Within PBE, Ge2Si (P3m1) is found to have a cell volume (6 atoms) of 135.1 Å³.
Within PBEsol, CoAu3Al6 (P3m1, no. 156) is found to have a cell volume (Z = 1) of 161.9 Å³.
Cs2PbPuO6 (C2/m, no. 12) was studied in r²SCAN, where its cell volume (Z = 8) equals 1413 Å³.
Within PET-OMat-S (machine-learned potential), ordered SrRhGe0.5Si0.5 (P4mm, no. 99) is found to have a cell volume (6 atoms) of 149.6 Å³ and a volume per atom of 24.94 Å³.
Within HSE06, ordered Ba0.5Sr0.5AgGe3 (Amm2, no. 38) is found to have a cell volume (20 atoms) of 451.2 Å³ and a volume per atom of 22.56 Å³.
Within MACE-MPA-0 (machine-learned potential), K6TaNbS16 (C2, no. 5) is found to have a cell volume of 1284 Å³, a number of formula units Z of 2 and a volume per atom of 26.75 Å³.
Within r²SCAN, Fe3Cr3O8 (R-3m, no. 166) is found to have a cell volume (hexagonal axes, Z = 3) of 437.6 Å³.
Within r2SCAN+rVV10, AgHgGaSe3 (C2, no. 5) is found to have a cell volume of 613.9 Å³ and a number of formula units Z of 4.
Nb5Ag (P4/mmm, no. 123) was studied in LDA, where its cell volume (Z = 1) equals 102.6 Å³.
Pb2HfNbO6 (P4/mmm, no. 123) was studied in MACE-MPA-0 (machine-learned potential), where its cell volume equals 141.6 Å³ and its number of formula units Z equals 1.
Hf4Rh4Sb3As (P-43m, no. 215) was studied in PBEsol, where its cell volume equals 235.0 Å³ and its number of formula units Z equals 1.
RbRuF6 (R-3m, no. 166) was studied in PBEsol0, where its cell volume (hexagonal axes, Z = 3) equals 388.2 Å³.
Within SevenNet-0 (machine-learned potential), Mn2IrZn2PtAl2 (P-4m2, no. 115) (remark: doubtful: it relaxed to a cell whose proportions differ from the given one's by over 8%) is found to have a cell volume of 114.9 Å³ and a number of atoms in the cell of 8.
LiRhIn2 (Fm-3m, no. 225) was studied in PBEsol, where its cell volume (Z = 4) equals 265.5 Å³ and its volume per atom equals 16.59 Å³.
Within CHGNet 0.3.0 (machine-learned potential), Cu2GaMnSe4 (Fmm2, no. 42) is found to have a cell volume (Z = 4) of 716.6 Å³.
Within r²SCAN, OsSn (P213) is found to have a cell volume (Z = 4) of 139.2 Å³ and a volume per atom of 17.40 Å³.